Compound, Space group, Theory, Result
La5Pd2Pt5, "C2/m, no. 12", r2SCAN meta-GGA, energy above hull 45 meV/atom; cohesive energy 5.80 eV/atom; states at Fermi level 0.57 per eV per atom; unenhanced Sommerfeld coefficient 16.2 mJ/(mol K²); density 10.9 g/cm³; formation energy with spin-orbit coupling -1.075 eV/atom
Zr2Mn3Ge, "C2/m, no. 12", r2SCAN meta-GGA, energy above hull 98 meV/atom; cohesive energy 4.50 eV/atom; states at Fermi level 0.74 per eV per atom; unenhanced Sommerfeld coefficient 10.50 mJ/(mol K²); density 7.04 g/cm³
Be6Te5O, "P31m, no. 157", r2SCAN meta-GGA, mean linear thermal expansion coefficient at 300 K 8.771 10⁻⁶/K; mean Grüneisen parameter at 300 K 1.075; heat capacity at constant pressure at 300 K 243.8 J/(mol K); entropy at 298.15 K 284.9 J/(mol K)
MnPt15In4, P4/mmm, r2SCAN meta-GGA, energy above hull 4 meV/atom; cohesive energy 5.35 eV/atom; states at Fermi level 0.85 per eV per atom; unenhanced Sommerfeld coefficient 40.0 mJ/(mol K²); density 17.93 g/cm³; formation energy with spin-orbit coupling -0.412 eV/atom
Ru2VIn, "P4/mmm, no. 123", r2SCAN meta-GGA, energy above hull 0.0 meV/atom; cohesive energy 5.19 eV/atom; states at Fermi level 0.46 per eV per atom; unenhanced Sommerfeld coefficient 4.36 mJ/(mol K²); density 10.27 g/cm³
Ni2PdCu6, "P-6m2, no. 187", r2SCAN meta-GGA, energy above hull 120 meV/atom; cohesive energy 4.01 eV/atom; states at Fermi level 0.47 per eV per atom; unenhanced Sommerfeld coefficient 9.99 mJ/(mol K²); density 9.43 g/cm³
AgNi2Ga, "P4/mmm, no. 123", PBEsol+DMFT, electronic heat capacity coefficient γ 3.080 mJ/(mol K²)
YZnF5, "C2/c, no. 15", r2SCAN meta-GGA, isochoric heat capacity (50 K) 34.3 J/(mol K); isochoric heat capacity (100 K) 81.9 J/(mol K); isochoric heat capacity (200 K) 131.6 J/(mol K); isochoric heat capacity (298 K) 151.2 J/(mol K); isochoric heat capacity (600 K) 168.0 J/(mol K); isochoric heat capacity (1000 K) 172.2 J/(mol K)
Ba2Mg3Ge4, "C2/m, no. 12", r2SCAN meta-GGA, energy above hull 7 meV/atom; cohesive energy 3.31 eV/atom; states at Fermi level 0.29 per eV per atom; unenhanced Sommerfeld coefficient 6.21 mJ/(mol K²); density 4.64 g/cm³
LuRhIn, "Pnma, no. 62", r2SCAN meta-GGA, energy above hull 7 meV/atom; cohesive energy 4.87 eV/atom; states at Fermi level 0.44 per eV per atom; unenhanced Sommerfeld coefficient 3.09 mJ/(mol K²); density 10.73 g/cm³
Y4Au2O, P21/m, r2SCAN meta-GGA, energy above hull 60 meV/atom; cohesive energy 5.19 eV/atom; states at Fermi level 0.92 per eV per atom; unenhanced Sommerfeld coefficient 15.26 mJ/(mol K²); density 7.41 g/cm³; formation energy with spin-orbit coupling -1.481 eV/atom
CoNi4Al5, P4/mmm, r2SCAN meta-GGA, energy above hull 5 meV/atom; cohesive energy 4.78 eV/atom; states at Fermi level 0.38 per eV per atom; unenhanced Sommerfeld coefficient 9.0 mJ/(mol K²); density 6.10 g/cm³
Sc6Si5, Ibam, r2SCAN meta-GGA, energy above hull 99 meV/atom; cohesive energy 5.07 eV/atom; states at Fermi level 0.51 per eV per atom; unenhanced Sommerfeld coefficient 13.1 mJ/(mol K²); density 3.28 g/cm³
La2Cu7Al12, "P-3, no. 147", r2SCAN meta-GGA, energy above hull 62 meV/atom; cohesive energy 4.05 eV/atom; states at Fermi level 0.31 per eV per atom; unenhanced Sommerfeld coefficient 15.3 mJ/(mol K²); density 4.98 g/cm³
antiperovskite Sm3InN, -, r2SCAN meta-GGA, isochoric heat capacity (50 K) 52.5 J/(mol K); isochoric heat capacity (100 K) 86.0 J/(mol K); isochoric heat capacity (200 K) 109.0 J/(mol K); isochoric heat capacity (298 K) 116.5 J/(mol K); isochoric heat capacity (600 K) 122.5 J/(mol K); isochoric heat capacity (1000 K) 124.0 J/(mol K)
Tl3AsO4, P63, r2SCAN meta-GGA, vibrational entropy (50 K) 70.4 J/(mol K); vibrational entropy (100 K) 136.8 J/(mol K); vibrational entropy (200 K) 227.2 J/(mol K); vibrational entropy (298 K) 289.6 J/(mol K); vibrational entropy (600 K) 414.4 J/(mol K); vibrational entropy (1000 K) 512.8 J/(mol K)